| compound | case | method | remark | ε(2+/+) − Ev [eV] | Ec − ε(2+/+) [eV] |
|---|---|---|---|---|---|
| amorphous Si0.4N0.4O0.2 | Ru_Si, mean over sites | hybrid DFT (HSE06) | this method failed its lab check in oxides; a learned potential made the glass; often metastable | -0.25 | 4.93 |